DFT results

Within DFT-r2SCAN, In3Ga9Al2 [Immm] is found to have a mean Bader atomic volume of indium of 23.0 Å³, a mean Bader atomic volume of gallium of 19.8 Å³ and a mean Bader atomic volume of aluminum of 14.2 Å³.
Within DFT-r2SCAN, Sc2NiPt [P4/mmm] is found to have a mean Bader atomic volume of scandium of 10.5 Å³, a mean Bader atomic volume of nickel of 20.6 Å³ and a mean Bader atomic volume of platinum of 25.2 Å³.
SrCdSi [P63/mmc] was studied in DFT-r2SCAN, where its mean Bader atomic volume of strontium equals 20.3 Å³, its mean Bader atomic volume of cadmium equals 26.6 Å³ and its mean Bader atomic volume of silicon equals 32.7 Å³.
GaAlSb2 [R3m] was studied in r2SCAN+rVV10, where its mean Bader atomic volume of gallium equals 20.7 Å³, its mean Bader atomic volume of aluminum equals 10.1 Å³ and its mean Bader atomic volume of antimony equals 42.3 Å³.
Co5RhS8 [F-43m] was studied in DFT-r2SCAN, where its mean Bader atomic volume of cobalt equals 9.8 Å³, its mean Bader atomic volume of rhodium equals 18.2 Å³ and its mean Bader atomic volume of sulfur equals 18.0 Å³.
Zr2Cr3Si4 [P21/c] was studied in DFT-r2SCAN, where its mean Bader atomic volume of zirconium equals 13.7 Å³, its mean Bader atomic volume of chromium equals 11.4 Å³ and its mean Bader atomic volume of silicon equals 17.2 Å³.
Within DFT-r2SCAN, Sc6NiIn2 [P-62m] is found to have a mean Bader atomic volume of scandium of 14.5 Å³, a mean Bader atomic volume of nickel of 33.2 Å³ and a mean Bader atomic volume of indium of 39.6 Å³.
Within DFT-r2SCAN, SrCa2Pt2 [Cmc21] is found to have a mean Bader atomic volume of strontium of 22.1 Å³, a mean Bader atomic volume of calcium of 15.1 Å³ and a mean Bader atomic volume of platinum of 41.2 Å³.
C2H2CdIN3S [Pbcn] was studied in r2SCAN+rVV10, where its mean Bader atomic volume of cadmium equals 18.4 Å³, its mean Bader atomic volume of carbon equals 8.0 Å³, its mean Bader atomic volume of nitrogen equals 13.4 Å³, its mean Bader atomic volume of hydrogen equals 4.6 Å³, its mean Bader atomic volume of sulfur equals 28.8 Å³ and its mean Bader atomic volume of iodine equals 48.0 Å³.
Within DFT-r2SCAN, BaZn2(SeO3)2Cl2 [R-3m] is found to have a mean Bader atomic volume of barium of 25.9 Å³, a mean Bader atomic volume of zinc of 10.5 Å³, a mean Bader atomic volume of selenium of 14.8 Å³, a mean Bader atomic volume of chlorine of 26.5 Å³ and a mean Bader atomic volume of oxygen of 14.5 Å³.
La2Rh4AuSb3 [P-4m2] was studied in DFT-r2SCAN, where its mean Bader atomic volume of lanthanum equals 21.9 Å³, its mean Bader atomic volume of rhodium equals 20.6 Å³, its mean Bader atomic volume of gold equals 21.2 Å³ and its mean Bader atomic volume of antimony equals 22.0 Å³.
Within DFT-r2SCAN, RhCuZn4 [Cmcm] is found to have a mean Bader atomic volume of rhodium of 17.3 Å³, a mean Bader atomic volume of copper of 12.7 Å³ and a mean Bader atomic volume of zinc of 12.4 Å³.
LuAgSn [P63mc] was studied in DFT-r2SCAN, where its mean Bader atomic volume of lutetium equals 16.4 Å³, its mean Bader atomic volume of silver equals 23.3 Å³ and its mean Bader atomic volume of tin equals 28.6 Å³.
Within DFT-r2SCAN, La2Rh3CuAs4 [P-4m2] is found to have a mean Bader atomic volume of lanthanum of 21.0 Å³, a mean Bader atomic volume of rhodium of 18.5 Å³, a mean Bader atomic volume of copper of 13.8 Å³ and a mean Bader atomic volume of arsenic of 18.8 Å³.
Within r2SCAN+U, CoPtAsO6 [P-31c] is found to have a mean Bader atomic volume of cobalt of 9.0 Å³, a mean Bader atomic volume of platinum of 11.9 Å³, a mean Bader atomic volume of arsenic of 5.9 Å³ and a mean Bader atomic volume of oxygen of 11.0 Å³.
Rb5OIBr2 [Immm] was studied in r2SCAN+rVV10, where its mean Bader atomic volume of rubidium equals 29.3 Å³, its mean Bader atomic volume of oxygen equals 19.8 Å³, its mean Bader atomic volume of iodine equals 63.8 Å³ and its mean Bader atomic volume of bromine equals 47.8 Å³.
La12Co6Ni [Im-3] was studied in DFT-r2SCAN, where its mean Bader atomic volume of lanthanum equals 27.9 Å³, its mean Bader atomic volume of cobalt equals 21.8 Å³ and its mean Bader atomic volume of nickel equals 36.0 Å³.
Within DFT-r2SCAN, cubic Sc2O3 is found to have a mean Bader atomic volume of scandium of 8.6 Å³ and a mean Bader atomic volume of oxygen of 14.1 Å³.
Ni3Rh3Ga [R-3] was studied in DFT-r2SCAN, where its mean Bader atomic volume of nickel equals 10.8 Å³, its mean Bader atomic volume of rhodium equals 14.7 Å³ and its mean Bader atomic volume of gallium equals 11.2 Å³.
NiSn [Pbam] was studied in DFT-r2SCAN, where its mean Bader atomic volume of nickel equals 13.3 Å³ and its mean Bader atomic volume of tin equals 19.4 Å³.
Within r2SCAN+rVV10, La4ON2 [R-3m] is found to have a mean Bader atomic volume of lanthanum of 25.4 Å³, a mean Bader atomic volume of oxygen of 14.2 Å³ and a mean Bader atomic volume of nitrogen of 16.3 Å³.
FrRh(SO4)2 [P-1] was studied in DFT-r2SCAN, where its mean Bader atomic volume of francium equals 41.4 Å³, its mean Bader atomic volume of rhodium equals 12.0 Å³, its mean Bader atomic volume of sulfur equals 3.5 Å³ and its mean Bader atomic volume of oxygen equals 14.9 Å³.
Bi4SnSe7 [P-3m1] was studied in r2SCAN+rVV10, where its mean Bader atomic volume of bismuth equals 24.4 Å³, its mean Bader atomic volume of tin equals 23.0 Å³ and its mean Bader atomic volume of selenium equals 32.0 Å³.
Within r2SCAN+rVV10, La4SnSb2Te [I-4m2] is found to have a mean Bader atomic volume of lanthanum of 24.8 Å³, a mean Bader atomic volume of tin of 45.4 Å³, a mean Bader atomic volume of antimony of 45.0 Å³ and a mean Bader atomic volume of tellurium of 43.1 Å³.
C28H34CdN6O10 [P-1] was studied in r2SCAN+rVV10, where its mean Bader atomic volume of nitrogen equals 14.5 Å³, its mean Bader atomic volume of hydrogen equals 4.9 Å³, its mean Bader atomic volume of cadmium equals 14.8 Å³, its mean Bader atomic volume of carbon equals 9.2 Å³ and its mean Bader atomic volume of oxygen equals 17.6 Å³.
Within DFT-r2SCAN, YMg2Al [F-43m] is found to have a mean Bader atomic volume of yttrium of 20.2 Å³, a mean Bader atomic volume of magnesium of 12.7 Å³ and a mean Bader atomic volume of aluminum of 43.5 Å³.
Pr2Pd2In [P4/mbm] was studied in DFT-r2SCAN, where its mean Bader atomic volume of praseodymium equals 21.1 Å³, its mean Bader atomic volume of palladium equals 24.9 Å³ and its mean Bader atomic volume of indium equals 29.0 Å³.
Within r2SCAN+rVV10, CsFe2S3 [Cmcm] is found to have a mean Bader atomic volume of cesium of 35.9 Å³, a mean Bader atomic volume of iron of 11.6 Å³ and a mean Bader atomic volume of sulfur of 29.9 Å³.
Co3PdPt4 [Cmmm] was studied in DFT-r2SCAN, where its mean Bader atomic volume of cobalt equals 10.1 Å³, its mean Bader atomic volume of palladium equals 14.1 Å³ and its mean Bader atomic volume of platinum equals 16.8 Å³.
Cs2PbNb6Br18 [R-3] was studied in r2SCAN+rVV10, where its mean Bader atomic volume of cesium equals 36.5 Å³, its mean Bader atomic volume of lead equals 25.1 Å³, its mean Bader atomic volume of niobium equals 14.8 Å³ and its mean Bader atomic volume of bromine equals 32.8 Å³.
CaNi9Sn2 [P4/mbm] was studied in DFT-r2SCAN, where its mean Bader atomic volume of calcium equals 12.4 Å³, its mean Bader atomic volume of nickel equals 12.6 Å³ and its mean Bader atomic volume of tin equals 17.9 Å³.
Within DFT-r2SCAN, Sc4TaIr5 [P4/mmm] is found to have a mean Bader atomic volume of scandium of 9.5 Å³, a mean Bader atomic volume of tantalum of 12.5 Å³ and a mean Bader atomic volume of iridium of 23.1 Å³.